First-principles data

compound & symmetry & theory & result \\
\hline
triclinic C10H8O4N6 & P-1, No. 2 & r²SCAN+rVV10 & energy above hull 372 meV/atom; cohesive energy 4.98 eV/atom; density 1.62 g/cm³ \\
orthorhombic dichromium pentoxide (Cr2O5) & P2_12_12_1, No. 19 & r²SCAN+U & energy above hull 60 meV/atom; density 3.17 g/cm³ \\